r2SCAN+rVV10 gives Pt8CuAg15 [Cm, monoclinic] a volume of the unit cell (48 atoms) of 769.0 Å³ and a volume per atom of 16.02 Å³.